First-principles data

When BiRh2O3F3 (No. 157) is calculated with r2SCAN+rVV10, the unit-cell volume (9 atoms) is 120.8 Å³. When LuScIn4S8 (No. 12) is calculated with r2SCAN+SOC, the unit-cell volume is 669.1 Å³ and the number of formula units Z is 2. We ran GGA-PBEsol on Sr2AuAl (No. 38) and found that its cell volume is 244.4 Å³, its number of formula units Z is 2 and its volume per atom is 30.55 Å³. When ordered SnS1.25Se0.75 (No. 8) is calculated with GGA-PBE, the unit cell volume is 623.0 Å³ and the number of atoms in the cell is 24. We ran r²SCAN on SrZnO2 (strontium zinc oxide) (No. 166) and found that its cell volume (hexagonal axes, Z = 3) is 226.7 Å³. When Ga2TeSe2 (No. 9) is calculated with r2SCAN+rVV10, the cell volume V (20 atoms) is 529.6 Å³. We ran MACE-MPA-0 (machine-learned potential) on SrCaAg (No. 63) and found that its unit cell volume is 420.8 Å³ and its number of atoms in the cell is 12. We ran r2SCAN+U on T′-lanthanum cuprate and found that its cell volume is 201.7 Å³ and its number of formula units Z is 2. When FeMoO3 (No. 148) is calculated with r2SCAN+U, the unit cell volume (hexagonal axes) is 332.7 Å³, the number of formula units Z is 6 and the volume per atom is 11.09 Å³. When CuCrIrO6 (No. 163) is calculated with r²SCAN, the unit cell volume is 183.4 Å³ and the number of atoms in the cell is 18. When Ni2ZnSnPb3 (No. 8) is calculated with HSE, the cell volume is 297.8 Å³ and the number of formula units Z is 2. When In5P3As2 (R-3m) is calculated with GGA-PBEsol, the volume of the unit cell (hexagonal axes) is 636.5 Å³ and the number of formula units Z is 3. We ran GGA-PBEsol on Sc2InN3 (Immm) and found that its conventional cell volume (12 atoms) is 140.0 Å³ and its volume per atom is 11.67 Å³. When V2HfCN2 (No. 139) is calculated with PET-OMat-S (machine-learned potential), the cell volume is 122.1 Å³ and the number of formula units Z is 2. When Pd2AuAgSn4 (No. 164) is calculated with SevenNet-l3i5 (machine-learned potential), the conventional cell volume (Z = 1) is 178.0 Å³ and the volume per atom is 22.25 Å³. When FrAlGe (No. 129) is calculated with r²SCAN, the unit cell volume (Z = 2) is 189.9 Å³.